First-principles data

| Crystal | Space group | Functional | Remark | Result |
|---|---|---|---|---|
| Ni2Pt2Rh3 | Cmcm | DFT-r2SCAN | doubtful | conventional cell volume 377.9 Å³; number of atoms in the cell 28; volume per atom 13.50 Å³ |
| InPdZr6 | Pm-3 | SCAN+rVV10 | - | conventional cell volume 168.5 Å³; number of atoms in the cell 8 |
| KNaSb2S4 | P1 | r²SCAN+rVV10 | - | conventional cell volume (8 atoms) 206.9 Å³; volume per atom 25.86 Å³ |
| Au3Cs | P-62m | rev-vdW-DF2 | - | conventional cell volume 127.4 Å³; number of atoms in the cell 4; volume per atom 31.86 Å³ |